DFT results

| Crystal | Symmetry | Case | Theory | Remark | Result | experiment |
|---|---|---|---|---|---|---|
| BeBr4GaTl | P21/m, monoclinic | - | r2SCAN+rVV10 | - | mean Bader basin volume (Tl) 31.7 Å³; mean Bader basin volume (Be) 2.1 Å³; mean Bader basin volume (Ga) 23.8 Å³; mean Bader basin volume (Br) 35.3 Å³ | - |
| amorphous 75SiO2-15La2O3-10B2O3 (mol%) | - | - | r2SCAN+rVV10 | a learned potential made the glass; this method failed its lab check; its conductivities tend to be low | Allen-Feldman thermal conductivity at 300 K 0.643 W/(m K); thermal diffusivity at 300 K 0.348 mm²/s | - |
| MoO2F | Cm | - | r2SCAN+U | - | magnetic moment 0.00 μB per atom | - |
| orthorhombic KNbO3(010) covered by PbFCl-type CaHBr(001) | - | - | r2SCAN+rVV10 with HSE06 band edges | - | valence offset (film less substrate) 1.74 eV; conduction offset (film less substrate) 3.61 eV | - |
| Al2Pd2Sc | C2/m, monoclinic | - | r2SCAN | - | density of states within about 0.2 eV of the Fermi level 0.352 states/eV per atom | - |
| F3HLi4 | Pm-3m, cubic | +1.5% uniaxial strain parallel to [111] | WC | - | volume 8.3 Å³ per atom | - |
| Bi2GeSTl4 | I-42m, tetragonal | - | SCAN+rVV10 | - | formation energy 0.12 eV per atom | - |
| Cu2GaSnTe4 | I-42m, tetragonal | - | r2SCAN+rVV10 | - | interband ε2 (0.5 eV) 0.13; interband ε2 (0.75 eV) 1.7; interband ε2 (1 eV) 5.5; interband ε2 (1.25 eV) 11; interband ε2 (1.5 eV) 4.7; interband ε2 (2 eV) 8.2 | - |
| C11H15ClN4O2 | P-1, triclinic | - | r2SCAN+rVV10 | - | nearest neighbours (C–H) 1.09 Å; nearest neighbours (O–N) 1.23 Å; nearest neighbours (C–N) 1.30 Å; nearest neighbours (C–C) 1.41 Å; nearest neighbours (C–Cl) 1.73 Å | - |
| AgAlMg2S4 | I-42m, tetragonal | - | r2SCAN+rVV10 | - | shear modulus 21 GPa; Young's modulus 56 GPa | - |
| InRuO4 | P21/c | - | r2SCAN+DMFT at 600 K with a fixed double counting, paramagnetic | - | paramagnet's gap by DMFT 0.0 eV; instantaneous local moment by DMFT 2.216 μB; lasting local moment by DMFT 1.68 μB | - |
| BaS3SrZn | Pnma, orthorhombic | - | r2SCAN and r2SCAN+rVV10 | - | highest polar longitudinal frequency 336 cm-1 | - |
| rock-salt LiF(100) covered by fcc Th(100) | - | - | r2SCAN+rVV10 | - | shortest distance across 3.18 Å; interface dipole 1.65 eV | - |
| K3Nb3O6(BO3)2 | P31m | - | r2SCAN | - | largest longitudinal e 4.37 C/m²; largest longitudinal d 36.7 pC/N; largest shear d 32.8 pC/N; size of hydrostatic d 23.3 pC/N; largest longitudinal g 108 mV m/N; largest thickness coupling k2 43.1 % | - |
| tetragonal TiAl3(001) covered by hexagonal TiB2(10-12) | - | - | r2SCAN+rVV10 | - | work of separation 3.94 J/m²; shortest distance across 2.17 Å; contact potential 0.776 eV | - |
| triclinic HfZrO4(001) [baddeleyite (001)] covered by tetragonal TiAl3(112) | - | - | r2SCAN+rVV10 | - | shortest distance across 1.98 Å; interface dipole 0.21 eV | - |
| Rh5RuTa4 | P-1, triclinic | - | r2SCAN | - | plasma frequency 3.08 eV; rms Fermi velocity 2.75 ×10⁵ m/s; resistivity times mean free path 16.1 ×10⁻¹⁶ Ω m²; lowest plasma frequency 2.68 eV; highest plasma frequency 3.54 eV; resistivity times mean free path along best axis 12.2 ×10⁻¹⁶ Ω m² | - |
| 2D heterostructure PtSeS/WSeTe | - | - | r2SCAN+rVV10 with HSE06 band edges | unreliable, as it has next to no gap; this method failed a lab check: barrier for holes | hole barrier from the lower sheet into the upper 1.84 eV | - |
| C3Hf2Nb | P-3m1, trigonal | - | r2SCAN | - | plasma frequency 4.75 eV; rms Fermi velocity 6.49 ×10⁵ m/s; resistivity times mean free path 14.6 ×10⁻¹⁶ Ω m²; lowest plasma frequency 4.61 eV; highest plasma frequency 4.82 eV; resistivity times mean free path along best axis 14.2 ×10⁻¹⁶ Ω m² | - |
| monoclinic As2Te3 | - | ε_biax = -2% in the (001) plane | PET-MAD-S 1.6+D3(BJ) (machine-learned potential) | - | lowest optical phonon at the zone centre (negative if imaginary) 38.27 cm⁻¹ | - |
| orthorhombic Ag2SeO4(001) covered by rhombohedral Ba3As2O8(0001) | - | - | r2SCAN+rVV10 with HSE06 band edges | - | valence offset (film less substrate) -0.74 eV; conduction offset (film less substrate) 3.49 eV | - |
| CaNiPd | Imma, orthorhombic | - | r2SCAN | - | unscreened plasma energy of free electrons 3.46 eV; least unscreened plasma energy over polarisations 3.32 eV; lowest plasmon 8.66 eV; plasmonic quality −ε1/ε2 at 633 nm 0.39; sunlight absorbed by an opaque piece 40 %; daylight through a 10 nm film 30 % | - |
| CdZr2 | P63/mmc, hexagonal | lattice parameters set to Zr2In values | MACE-MPA-0 (machine-learned potential) | - | lowest optical phonon at the zone centre (negative if imaginary) 45.09 cm⁻¹ | - |
| rock-salt GdN | - | - | vdW-DF3-opt2 | - | magnetic moment 3.50 μB per atom | saturation moment per atom = 3.3 μB (0 K) |